First-principles data

| crystal | symmetry | case | functional | total magnetic moment change ΔM upon vacancy formation [μ_B] |
|---|---|---|---|---|
| Hf2Zr3N4 | P-3m1 | neutral N vacancy | r²SCAN | 0.00 |